DFT results

| Crystal | Symmetry | Functional | Remark | Result |
|---|---|---|---|---|
| CaGe2Mn | P21/m, #11 | DFT-r2SCAN | - | convex hull distance ΔE_hull 98 meV per atom; atomization energy per atom 3.70 eV per atom; density of states at the Fermi energy 0.40 per eV per atom; bare Sommerfeld coefficient 3.80 mJ/(mol K²); density 4.91 g/cm3 |
| Ag2CuY8 | Cm, #8 | DFT-r2SCAN | - | convex hull distance ΔE_hull 108 meV per atom; atomization energy per atom 3.93 eV per atom; density of states at the Fermi energy 0.80 per eV per atom; bare Sommerfeld coefficient 20.7 mJ/(mol K²); density 5.27 g/cm3 |
| a-Ga0.14Ge0.18Se0.68 | - | r²SCAN+rVV10 | a learned potential made the glass | vibrational entropy at 300 K 4.76 k_B per atom; zero-point energy (ZPE) 28.3 meV per atom |
| Au2La6Ni | P21/c, #14 | DFT-r2SCAN | - | convex hull distance ΔE_hull 43 meV per atom; atomization energy per atom 4.35 eV per atom; density of states at the Fermi energy 1.07 per eV per atom; bare Sommerfeld coefficient 22.77 mJ/(mol K²); density 7.51 g/cm3; formation energy with SOC -0.465 eV per atom |